With r²SCAN, we obtain for intermetallic BaSn$_2$ [P$\bar{3}$m1] a volume of the unit cell (Z = 1) of 107.8 Å³.

With PET-OMAD-S (machine-learned potential), we obtain for GeSi$_8$C [Imm2] a unit cell volume of 359.1 Å³ and a number of formula units Z of 2.

Calculations on BiAlO3 [C2/m] with SevenNet-0 (machine-learned potential) yield a unit-cell volume (20 atoms) of 259.4 Å³.

With rVV10, we obtain for C$_2$H$_9$N$_4$Te$_4$P [Cc] a unit cell volume of 1328 Å³ and a number of atoms in the cell of 80.

With PBE+U, we obtain for the strontium cobalt vanadium oxide Sr$_3$CoVO$_6$ [R$\bar{3}$c] a unit cell volume (hexagonal axes) of 908.8 Å³, a number of formula units Z of 6 and a volume per atom of 13.77 Å³.

Calculations on A15 Ta3Au [Pm-3n] with SCAN yield a cell volume V (8 atoms) of 137.4 Å³ and a volume per atom of 17.18 Å³.

Calculations on intermetallic TiPt [P4/mmm] with GGA-PBEsol yield a unit cell volume (2 atoms) of 29.92 Å³.

With optB86b-vdW, we obtain for intermetallic TiNi$_2$ [Fd$\bar{3}$m] a conventional cell volume of 294.9 Å³, a number of formula units Z of 8 and a volume per atom of 12.29 Å³.

Calculations on intermetallic MgScPt [I4mm] with LDA yield a unit cell volume of 106.4 Å³ and a number of atoms in the cell of 6.

Calculations on the calcium manganese chloride Ca$_2$MnCl$_6$ [R$\bar{3}$] with LDA yield a cell volume V (hexagonal axes, 27 atoms) of 636.2 Å³ and a volume per atom of 23.56 Å³.

With GGA-PBEsol, we obtain for ordered Sn$_{0.125}$Si$_{0.375}$Ge$_{0.5}$ [P3m1] a volume of the conventional unit cell of 183.6 Å³ and a number of atoms in the cell of 8.

With BLYP, we obtain for intermetallic Co$_2$NiSn$_4$ [R$\bar{3}$m] a unit-cell volume (hexagonal axes) of 419.1 Å³, a number of formula units Z of 3 and a volume per atom of 19.96 Å³.

Calculations on the silver gold vanadium fluoride Ag$_8$AuV$_7$F$_{48}$ [C2/m] with r²SCAN yield a unit-cell volume of 1915 Å³ and a number of atoms in the cell of 128.

With r²SCAN, we obtain for intermetallic Ni$_5$Rh$_3$ [I$\bar{4}$m2] a unit cell volume of 192.5 Å³ and a number of formula units Z of 2.

With PET-OMAD-S (machine-learned potential), we obtain for Cd$_2$ZnSeTe$_2$ [P3m1] a unit-cell volume (6 atoms) of 180.5 Å³.

With GGA-PBEsol, we obtain for InLiRbCsCl6 [F-43m, #216] a volume of the unit cell of 1046 Å³ and a number of formula units Z of 4.

With HSE, we obtain for intermetallic MnCo$_2$Ga$_3$ [P4/mmm] (remark: doubtful) a unit cell volume of 80.02 Å³ and a number of atoms in the cell of 6.

Calculations on In$_8$Ru(PF$_6$)$_7$F$_6$ [P$\bar{1}$] with r²SCAN yield a unit cell volume (64 atoms) of 961.9 Å³.

With PET-OMat-S (machine-learned potential), we obtain for Sn$_4$GeSi$_3$ [R3m] a volume of the conventional unit cell (hexagonal axes) of 678.9 Å³ and a number of formula units Z of 3.

With GGA-PBE, we obtain for AgFeO2 [Pna21] a volume of the unit cell of 225.3 Å³, a number of formula units Z of 4 and a volume per atom of 14.08 Å³.

With SevenNet-0 (machine-learned potential), we obtain for intermetallic Mn$_2$Fe$_5$Pd [Imm2] (remark: not the ground state) a unit cell volume (16 atoms) of 192.9 Å³.

With r²SCAN, we obtain for Sr$_2$AuO$_2$Cl [R$\bar{3}$m] a conventional cell volume (hexagonal axes, 18 atoms) of 399.1 Å³.

Calculations on Ta$_2$W$_2$S$_7$Te [P3m1] with vdW-DF3-opt1 yield a cell volume V of 232.1 Å³ and a number of formula units Z of 1.

With MEAM (force field), we obtain for L12 Ni$_3$Pd a unit cell volume of 48.41 Å³ and a number of formula units Z of 1.